Computed values

* Sc-Zr-Ta-Co compound Sc$_4$ZrTaCo$_6$ (I4/mmm, #139): PBEsol+DMFT electronic heat capacity coefficient 50.17 mJ/(mol K²)
* Ba-Rh-Pt-In compound BaRhPtIn$_2$ (P4/nmm, #129): PBEsol+DMFT electronic heat capacity coefficient 5.170 mJ/(mol K²)
* Zr-Co-Ga compound Zr$_4$CoGa$_3$ (Pmm2, #25): PBEsol+DMFT electronic heat capacity coefficient 13.792 mJ/(mol K²)
* Sc-Rh-Ag compound Sc$_3$Rh$_2$Ag (P4/mmm, #123): PBEsol+DMFT electronic heat capacity coefficient 6.834 mJ/(mol K²)
* Ni-Pt-Cu compound Ni$_4$Pt$_4$Cu (I4/mmm, #139): PBEsol+DMFT electronic heat capacity coefficient 82.035 mJ/(mol K²)
* Ti2N (Cmcm): PBEsol+DMFT electronic heat capacity coefficient 4.698 mJ/(mol K²)
* LaNi$_2$BiAs (lanthanum nickel bismuth arsenide) (P4/nmm, #129): PBEsol+DMFT electronic heat capacity coefficient 4.820 mJ/(mol K²)
* Ta4CoNiAl6 (P2/m): PBEsol+DMFT electronic heat capacity coefficient 20.22 mJ/(mol K²)
* Hf-Ti-Mo compound Hf$_4$TiMo (Amm2, #38), at 8 GPa: PBEsol+DMFT electronic heat capacity coefficient 18.204 mJ/(mol K²)
* La-Pd-Ga compound LaPd$_2$Ga (P6$_3$/mmc, #194): PBEsol+DMFT electronic heat capacity coefficient 4.592 mJ/(mol K²)
* Ni$_3$Ge (nickel germanide) (Fm-3m, #225): PBEsol+DMFT electronic heat capacity coefficient 8.432 mJ/(mol K²)
* Ir$_4$NiSi$_2$ (iridium nickel silicide) (R-3m, #166), +4.5% biaxial strain in the (0001) plane: PBEsol+DMFT electronic heat capacity coefficient 13.531 mJ/(mol K²)
* CrCo$_2$PtN (chromium cobalt platinum nitride) (P4/mmm, #123): PBEsol+DMFT electronic heat capacity coefficient 39.380 mJ/(mol K²)
* Mn-Co compound Mn$_5$Co (Cmmm, #65): PBEsol+DMFT electronic heat capacity coefficient 45.582 mJ/(mol K²)
* CuAgO$_2$ (copper silver oxide) (Pmna, #53): PBEsol+DMFT electronic heat capacity coefficient 10.904 mJ/(mol K²)
* Co2N (P-31m): PBEsol+DMFT electronic heat capacity coefficient 13.926 mJ/(mol K²)
* Ta-Ni-In compound TaNi$_6$In (P4/mmm, #123): PBEsol+DMFT electronic heat capacity coefficient 3.216 mJ/(mol K²)
* WRu2Co (P4/mmm): PBEsol+DMFT electronic heat capacity coefficient 10.260 mJ/(mol K²)
* Cu$_3$AlS$_4$ (copper aluminum sulfide) (I-42m, #121): PBEsol+DMFT electronic heat capacity coefficient 15.784 mJ/(mol K²)
* V$_2$MoS$_6$ (vanadium molybdenum sulfide) (P-1, #2), on the lattice of V2MoSe6: PBEsol+DMFT electronic heat capacity coefficient 34.965 mJ/(mol K²)
* ordered Ti$_{0.5}$Zr$_{0.5}$Zn (Fm-3m, #225): PBEsol+DMFT electronic heat capacity coefficient 0.942 mJ/(mol K²)
* Ni-Ag compound Ni$_4$Ag (R-3m, #166): PBEsol+DMFT electronic heat capacity coefficient 114.35 mJ/(mol K²)
* Y-Rh-Pt-Au compound YRhPtAu (Pmmm, #47): PBEsol+DMFT electronic heat capacity coefficient 7.316 mJ/(mol K²)
* S$_2$Te$_2$TiV (P-6m2, #187), on the lattice of TiMoS2Te2: PBEsol+DMFT electronic heat capacity coefficient 25.644 mJ/(mol K²)
* Ni2CuGa (P4/mmm): PBEsol+DMFT electronic heat capacity coefficient 2.700 mJ/(mol K²)
* Sc2CoGa (P4/mmm): PBEsol+DMFT electronic heat capacity coefficient 10.536 mJ/(mol K²)
* CoLa$_2$C$_2$ (cobalt lanthanum carbide) (I4/mmm, #139): PBEsol+DMFT electronic heat capacity coefficient 37.620 mJ/(mol K²)
* Nb-Ti-Mo compound Nb$_2$TiMo (P4/mmm, #123), on the lattice of Nb2WMo: PBEsol+DMFT electronic heat capacity coefficient 15.036 mJ/(mol K²)
* S$_2$Te$_2$VW (P3m1, #156): PBEsol+DMFT electronic heat capacity coefficient 25.440 mJ/(mol K²)
* Ta-Nb-Ru compound Ta$_2$NbRu (Fm-3m, #225): PBEsol+DMFT electronic heat capacity coefficient 6.604 mJ/(mol K²)
* ZrVB$_4$ (zirconium vanadium boride) (P6/mmm, #191), 1 + 1 superlattice: PBEsol+DMFT electronic heat capacity coefficient 5.064 mJ/(mol K²)
* BaTiRuAs$_2$ (barium titanium ruthenium arsenide) (I-4m2, #119): PBEsol+DMFT electronic heat capacity coefficient 7.610 mJ/(mol K²)